Calculated properties

Q: What does r²SCAN give for Mn2Ni3Zn (P4/mmm, No. 123)?
A: The convex hull distance ΔE_hull is 10 meV atom⁻¹, the cohesion energy is 3.92 eV/atom, the electronic density of states at the Fermi level N(EF) is 0.34 per eV per atom, the γ_bare is 4.86 mJ/(mol K²) and the mass per unit volume is 8.02 g cm⁻³.

Task: estimate the PBEsol+DMFT result for Co2HfSi2 (I4/mmm, No. 139) ((110) in-plane biaxial strain of -2%).
Answer: Sommerfeld parameter γ 8.425 mJ/(mol K²)

Task: estimate the r2SCAN+U result for Sr6Ni5O15 (R32, No. 155).
Answer: vibrational entropy at 50 K 39 J/(mol K), vibrational entropy at 100 K 143 J/(mol K), vibrational entropy at 200 K 359 J/(mol K), vibrational entropy at 298 K 543 J/(mol K), vibrational entropy at 600 K 936 J/(mol K) and vibrational entropy at 1000 K 1253 J/(mol K)

Q: What does r²SCAN give for IrPt2Zn6 (C2/m, No. 12)?
A: The convex hull distance ΔE_hull is 76 meV atom⁻¹, the cohesion energy is 3.40 eV/atom, the electronic density of states at the Fermi level N(EF) is 0.23 per eV per atom, the γ_bare is 4.86 mJ/(mol K²), the mass per unit volume is 12.81 g cm⁻³ and the formation enthalpy with spin-orbit coupling is -0.351 eV/atom.

Task: estimate the PBEsol+DMFT result for the (110) surface of Pt3Ni (Pmmm) (8.8 Å film).
Answer: Sommerfeld parameter γ 29.084 mJ/(mol K²)

Task: estimate the r²SCAN result for NiRu4Al5 (P4/mmm, No. 123).
Answer: convex hull distance ΔE_hull 31 meV atom⁻¹, cohesion energy 5.50 eV/atom, electronic density of states at the Fermi level N(EF) 0.65 per eV per atom, γ_bare 15.3 mJ/(mol K²) and mass per unit volume 7.64 g cm⁻³

Q: What does r²SCAN give for ordered Ba0.8125Sr0.1875 (Amm2, No. 38)?
A: The convex hull distance ΔE_hull is 0.0 meV atom⁻¹, the cohesion energy is 2.05 eV/atom, the electronic density of states at the Fermi level N(EF) is 0.40 per eV per atom, the γ_bare is 0.93 mJ/(mol K²) and the mass per unit volume is 3.27 g cm⁻³.

Task: estimate the PBEsol+DMFT result for MgTiGa2 (P4/mmm, No. 123) (-0.8% [001] uniaxial strain).
Answer: Sommerfeld parameter γ 4.236 mJ/(mol K²)